Computed values

trigonal MgAl$_{2}$Si$_{2}$ [P-3m1, #164] was studied in r2SCAN, where its energy above the convex hull equals 38 meV per atom, its cohesion energy equals 3.67 eV/atom, its Fermi-level density of states equals 0.13 per eV per atom, its unrenormalized Sommerfeld coefficient γ$_{0}$ equals 1.50 mJ/(mol K²) and its volumetric mass density equals 2.34 g/cm^3. Within r2SCAN, orthorhombic Pt$_{2}$Ga [Pmma, #51] is found to have an energy above the convex hull of 0.0 meV per atom, a cohesion energy of 5.31 eV/atom, a Fermi-level density of states of 0.15 per eV per atom, an unrenormalized Sommerfeld coefficient γ$_{0}$ of 1.02 mJ/(mol K²), a volumetric mass density of 17.06 g/cm^3 and a spin-orbit-corrected formation energy per atom of -0.536 eV/atom. Within r2SCAN, orthorhombic WIr$_{2}$ [Pnma, #62] is found to have an energy above the convex hull of 0.0 meV per atom, a cohesion energy of 7.77 eV/atom, a Fermi-level density of states of 0.25 per eV per atom, an unrenormalized Sommerfeld coefficient γ$_{0}$ of 1.74 mJ/(mol K²), a volumetric mass density of 21.5 g/cm^3 and a spin-orbit-corrected formation energy per atom of -0.362 eV/atom. Within r²SCAN+rVV10, orthorhombic Ba$_{2}$SiS [Cmcm, #63] is found to have an energy above the convex hull of 46 meV per atom, a cohesion energy of 4.54 eV/atom, a Fermi-level density of states of 0.21 per eV per atom, an unrenormalized Sommerfeld coefficient γ$_{0}$ of 2.04 mJ/(mol K²) and a volumetric mass density of 4.27 g/cm^3. tetragonal Mn$_{3}$Pd$_{2}$Au [P4/mmm, #123] was studied in r2SCAN, where its energy above the convex hull equals 22 meV per atom, its cohesion energy equals 4.01 eV/atom, its Fermi-level density of states equals 0.24 per eV per atom, its unrenormalized Sommerfeld coefficient γ$_{0}$ equals 3.48 mJ/(mol K²), its volumetric mass density equals 10.41 g/cm^3 and its spin-orbit-corrected formation energy per atom equals -0.461 eV/atom. Within r2SCAN, monoclinic Sc$_{3}$Pd$_{4}$Ga$_{2}$ [C2/m, #12] is found to have an energy above the convex hull of 85 meV per atom, a cohesion energy of 4.61 eV/atom, a Fermi-level density of states of 0.46 per eV per atom, an unrenormalized Sommerfeld coefficient γ$_{0}$ of 9.81 mJ/(mol K²) and a volumetric mass density of 7.39 g/cm^3. Within r²SCAN+rVV10, orthorhombic Ag$_{2}$SbTe$_{2}$Se [Cmc2$_{1}$, #36] is found to have an energy above the convex hull of 115 meV per atom, a cohesion energy of 2.83 eV/atom, a Fermi-level density of states of 0.60 per eV per atom, an unrenormalized Sommerfeld coefficient γ$_{0}$ of 8.46 mJ/(mol K²), a volumetric mass density of 6.35 g/cm^3 and a spin-orbit-corrected formation energy per atom of -0.026 eV/atom. orthorhombic Cu$_{4}$Ag [Pmmn, #59] was studied in r2SCAN, where its energy above the convex hull equals 54 meV per atom, its cohesion energy equals 3.64 eV/atom, its Fermi-level density of states equals 0.27 per eV per atom, its unrenormalized Sommerfeld coefficient γ$_{0}$ equals 3.25 mJ/(mol K²) and its volumetric mass density equals 9.47 g/cm^3. rhombohedral PaHSBr [R3m, #160] was studied in r²SCAN+rVV10, where its energy above the convex hull equals 25 meV per atom, its cohesion energy equals 4.86 eV/atom, its Fermi-level density of states equals 0.43 per eV per atom, its unrenormalized Sommerfeld coefficient γ$_{0}$ equals 4.04 mJ/(mol K²), its volumetric mass density equals 6.58 g/cm^3 and its spin-orbit-corrected formation energy per atom equals -1.423 eV/atom. Within r²SCAN+U+rVV10, tetragonal Tl$_{2}$MnBr$_{4}$Cl [P4/mmm, #123] is found to have an energy above the convex hull of 77 meV per atom, a Fermi-level density of states of 0.16 per eV per atom, an unrenormalized Sommerfeld coefficient γ$_{0}$ of 2.96 mJ/(mol K²), a volumetric mass density of 5.46 g/cm^3 and a spin-orbit-corrected formation energy per atom of -0.937 eV/atom. tetragonal LaRh$_{2}$B$_{2}$C [I4/mmm, #139] was studied in r2SCAN, where its energy above the convex hull equals 0.0 meV per atom, its cohesion energy equals 6.47 eV/atom, its Fermi-level density of states equals 0.33 per eV per atom, its unrenormalized Sommerfeld coefficient γ$_{0}$ equals 4.62 mJ/(mol K²) and its volumetric mass density equals 8.08 g/cm^3. Mg2PdAu [P4/mmm] was studied in r2SCAN, where its energy above the convex hull equals 1 meV per atom, its cohesion energy equals 3.40 eV/atom, its Fermi-level density of states equals 0.30 per eV per atom, its unrenormalized Sommerfeld coefficient γ$_{0}$ equals 2.84 mJ/(mol K²), its volumetric mass density equals 8.81 g/cm^3 and its spin-orbit-corrected formation energy per atom equals -0.668 eV/atom.